DFT results

r2SCAN gives Ga3Sr2Si2 (C2/m) a convex hull distance ΔE_hull of 128 meV atom⁻¹, a cohesive energy per atom of 3.46 eV/atom, a N(E_F) of 0.35 per eV per atom, a band-structure Sommerfeld coefficient γ_band of 5.74 mJ/(mol K²) and a volumetric mass density of 4.47 g/cc. r2SCAN gives Ti6Ir5Ga (C2/m) a convex hull distance ΔE_hull of 10 meV atom⁻¹, a cohesive energy per atom of 6.43 eV/atom, a N(E_F) of 0.25 per eV per atom, a band-structure Sommerfeld coefficient γ_band of 7.1 mJ/(mol K²), a volumetric mass density of 12.15 g/cc and a ΔH_f (incl. SOC) of -0.874 eV/atom.